DFT results

Calculations on a (10-10)-oriented surface of Al1 Ba2 in P-62m (7.6-Å-thick slab) with DFT-r2SCAN yield a density of states N(E) averaged over approximately EF ± 0.2 eV of 1.401 states/eV per atom.